Calculated properties

According to MACE-MPA-0 (machine-learned potential), Fe6NiPt [#225] has a volume of the conventional unit cell (32 atoms) of 397.1 Å³.
At the PBE level, NdFe10Si2 [Immm] shows a unit-cell volume (26 atoms) of 334.9 Å³.
At the MACE-MPA-0+D3(BJ) (machine-learned potential) level, alpha-B2O3 [P3121] shows a unit-cell volume (15 atoms) of 141.1 Å³ and a volume per atom of 9.405 Å³.
According to TPSS, In7Sn [P-6m2] has a volume of the unit cell of 212.1 Å³ and a number of atoms in the cell of 8.
According to r2SCAN, As2Te4Zr5 [#166] has a unit-cell volume (hexagonal axes, 33 atoms) of 823.7 Å³ and a volume per atom of 24.96 Å³.
According to HSEsol, Co6IrNi2Pt [#6] has a cell volume of 121.6 Å³ and a number of formula units Z of 1.
According to r²SCAN+rVV10, defect chalcopyrite cobalt thiogallate has a volume of the unit cell of 284.1 Å³, a number of formula units Z of 2 and a volume per atom of 20.29 Å³.
At the MACE-MPA-0+D3(BJ) (machine-learned potential) level, Ga4AlP3As2 [R3m] shows a cell volume V (hexagonal axes) of 636.9 Å³ and a number of formula units Z of 3.
According to PBEsol, In3Na [#221] has a unit cell volume of 98.79 Å³, a number of formula units Z of 1 and a volume per atom of 24.70 Å³.
According to LDA, TiSe [P63/mmc] has a cell volume V (4 atoms) of 64.63 Å³.
At the r2SCAN level, N8Si6Sr [#44] shows a unit cell volume (30 atoms) of 352.2 Å³.
According to EAM (force field), L12 Ni3Pd [#221] has a unit cell volume (Z = 1) of 48.08 Å³ and a volume per atom of 12.02 Å³.
At the PBEsol level, Zn2Sn2PAs3 [C2] shows a unit-cell volume of 388.5 Å³ and a number of formula units Z of 2.
According to r2SCAN, Al5BeGe2Ir8K2 [#139] has a volume of the unit cell of 621.4 Å³ and a number of formula units Z of 2.
At the r2SCAN level, CaLaAl3O7 [P21] shows a cell volume V of 313.9 Å³ and a number of atoms in the cell of 24.
According to r2SCAN, Ge12Hf25Pd3 [#162] has a unit cell volume of 1525 Å³ and a number of atoms in the cell of 80.
According to r²SCAN+U, Ba24NiO40V7 [#119] has a unit cell volume (144 atoms) of 2519 Å³.
According to LDA, clausthalite (lead monoselenide) has a volume of the unit cell of 225.1 Å³ and a number of atoms in the cell of 8.
At the HSE06 level, Pb5S8Zn3 [#6] shows a cell volume of 433.2 Å³ and a number of atoms in the cell of 16.
According to PET-MAD-S 1.6+D3(BJ) (machine-learned potential), KBaTeF [P4/nmm] has a volume of the conventional unit cell of 241.6 Å³ and a number of atoms in the cell of 8.
At the vdW-DF-cx level, Ga2In2PSb3 [#38] shows a cell volume (16 atoms) of 482.5 Å³.
According to r²SCAN+rVV10, AgGeInSe4 [#82] has a conventional cell volume (Z = 2) of 363.3 Å³ and a volume per atom of 25.95 Å³.
According to r²SCAN+rVV10, Ba2S3SeTi [#71] has a volume of the unit cell (14 atoms) of 367.8 Å³.
According to r²SCAN+rVV10, Na3YCl6 [R-3] has a volume of the unit cell (hexagonal axes) of 776.7 Å³ and a number of formula units Z of 3.